First-principles data

Within MACE-MPA-0 (machine-learned potential), LaMnSi [P4/nmm] is found to have a unit cell volume (6 atoms) of 125.9 Å³ and a volume per atom of 20.99 Å³. Within r²SCAN+D3(BJ)-ATM, S2 Se4 Ti1 Zr2 [P3m1] is found to have a unit-cell volume (Z = 1) of 212.6 Å³ and a volume per atom of 23.63 Å³. Within MACE-MPA-0 (machine-learned potential), D023 ZrAl3 [I4/mmm] is found to have a unit cell volume (Z = 4) of 275.0 Å³ and a volume per atom of 17.19 Å³. Within SOGGA, Br1 Cl5 Rb2 Ti1 [I4mm] is found to have a unit-cell volume of 495.4 Å³ and a number of atoms in the cell of 18. Within DFT-PBE, RbKBrI [P4/mmm] is found to have a volume of the unit cell of 181.1 Å³ and a number of atoms in the cell of 4. Mo1 Re1 S4 [P-6m2] was studied in PBE+D3(BJ), where its unit cell volume (6 atoms) equals 102.0 Å³ and its volume per atom equals 17.00 Å³. Within PBEsol+D3(BJ), S3 Se1 Sn2 [R-3m] is found to have a unit cell volume (hexagonal axes) of 819.4 Å³, a number of formula units Z of 6 and a volume per atom of 22.76 Å³. C1 Cu1 N1 O1 [Cmcm] was studied in rVV10, where its unit cell volume equals 212.3 Å³, its number of atoms in the cell equals 16 and its volume per atom equals 13.27 Å³. I4 In1 Na1 [I-4] was studied in MACE-MPA-0 (machine-learned potential), where its unit-cell volume equals 633.0 Å³ and its number of formula units Z equals 2. Within HSE06+D3, Br1 Fe1 N3 O3 [P63mc] is found to have a unit-cell volume (Z = 2) of 294.3 Å³. K4 Nb1 O6 Sb1 [P3] was studied in MACE-MPA-0 (machine-learned potential), where its conventional cell volume equals 216.3 Å³ and its number of atoms in the cell equals 12. Within DFT-PBEsol, BaSrHgAs2 [Cmc21] is found to have a unit cell volume (Z = 4) of 586.1 Å³. GeSi6C [P-42m] was studied in DFT (LDA), where its unit-cell volume (Z = 1) equals 137.2 Å³ and its volume per atom equals 17.15 Å³. Within DFT-HSE06, Ca3 O4 Sr1 [R-3m] is found to have a unit cell volume (hexagonal axes, 24 atoms) of 350.4 Å³. Within DFT-r2SCAN, Fe1 Si2 Zr1 [Pnma] is found to have a volume of the conventional unit cell (16 atoms) of 227.2 Å³. Zn3WN4 [I-42m] was studied in DFT-PBEsol, where its cell volume equals 192.0 Å³ and its number of formula units Z equals 2.